DFT results

formula, space group, functional, result
nickel rhodium silicide (NiRh3Si8), Pm-3m, r2SCAN meta-GGA, volume of the unit cell 173.4 Å³; number of formula units Z 1
lithium barium arsenide (Li4BaAs2), R-3m, r2SCAN meta-GGA, volume of the unit cell (hexagonal axes) 434.3 Å³; number of formula units Z 3
Ba-Rh-Ag compound Ba12Rh5Ag, C2/m, r2SCAN+rVV10, volume of the unit cell 1533 Å³; number of atoms in the cell 36; volume per atom 42.59 Å³
La2O2Se, P-3m1, r2SCAN+rVV10, volume of the unit cell 102.9 Å³; number of atoms in the cell 5; volume per atom 20.58 Å³